DFT results

rhombohedral K3Ag3As2 [R-3m, #166]; r2SCAN+rVV10; volume of the conventional unit cell (hexagonal axes, 24 atoms): 644.9 Å³; volume per atom: 26.87 Å³
orthorhombic LaV2B6 [Immm, #71]; PBE; volume of the conventional unit cell: 180.9 Å³; number of formula units Z: 2